r2SCAN with HSE06's shift run on a-(Ta2O5)0.446(Ga2O3)0.207(ZrO2)0.347 (remark: a learned potential made the glass) finished: theoretical Tauc optical gap = 4.864 eV, refractive index at a wavelength of 633 nm = 2.063
r²SCAN run on Sc2In3Al (1 5 1) surface (Cmmm) finished: electron work function = 3.9 eV
EAM (force field) run on W8CoNi (P4/m), (1,1) superlattice finished: Voigt–Reuss–Hill shear modulus = 118.4 GPa, Young's modulus E in the Hill approximation = 302.9 GPa, Poisson's ratio (Voigt–Reuss–Hill average) = 0.280, longitudinal sound speed in the polycrystalline material = 4.737 km/s, polycrystalline transverse sound velocity = 2.620 km/s, Debye temperature (elastic) = 350.1 K
r²SCAN run on La4CoPt3 (Pmm2) finished: absolute value of the spin moment μ_S at the Co site (SOC included) = 1.32 μB
r2SCAN+rVV10 run on Y2ZnSe4 spinel finished: nearest-neighbour Zn–Se distance = 2.49 Å, nearest-neighbour Y–Se distance = 2.84 Å
HSE06+BSE run on AgTaCl6 (R-3), ε_biax = +0.75% in the (0001) plane finished: E_B of the lowest-lying direct exciton = 0.869 eV, lowest bright exciton energy = 2.713 eV
r²SCAN run on LaCuZr2N4 (Cmcm) finished: E_above_hull = 0.0 meV atom⁻¹, crystal binding energy relative to isolated atoms = 6.28 eV per atom, ρ_calc = 7.09 g/cm^3
r²SCAN run on Ba3CrPu2O9 (P-3m1) finished: m_e* (DOS) = 7.4 mₑ, CB effective density of states at room temperature = 5.1e+20 per cm³, energy of the next same-spin conduction band above the lowest conduction band = 0.02 eV, E_CBM(opposite spin) − E_CBM = 1.09 eV, effective mass of holes = 11 mₑ, m_dh* = 7.9 mₑ
M08-SO run on NaI3O8 (P-4) finished: theoretical maximum bandgap in the neighbourhood of the Fermi energy = 7.666 eV, theoretical highest occupied to lowest unoccupied eigenvalue gap = 7.666 eV
r²SCAN run on ScZr2NbO (P4/mmm) finished: bare Drude plasma energy = 4.50 eV, lowest volume plasmon energy E_p = 8.71 eV, plasmonic figure of merit −ε′/ε″ at 633 nm = 0.25, solar absorptivity of the opaque material = 38 %, daylight transmission at 10 nm thickness = 21 %, width of the energy range where the principal components of Re ε differ in sign = 0.00 eV
HSE run on Nb5Mo3 (P4/mmm) finished: density of states N(E) averaged over approximately E_F ± 0.4 eV = 0.708 states/eV per atom
HSE run on Ag3Mn3VSe8 (R-3m) finished: theoretical band gap = 0.0 eV
r²SCAN run on TiVS2 (Pmma) finished: bulk modulus K = 95 GPa
r²SCAN run on Hf4BN (Cmmm) finished: E_f = -0.9 eV per atom
r2SCAN+rVV10 run on K2TlTeS (P21/m) finished: real part of the dielectric function at 633 nm = 5.1, imaginary part of the dielectric function at 633 nm = 1.3
r²SCAN run on Ba2NF (Fd-3m) finished: E_above_hull = 0.0 meV atom⁻¹, crystal binding energy relative to isolated atoms = 4.40 eV per atom, ρ_calc = 5.58 g/cm^3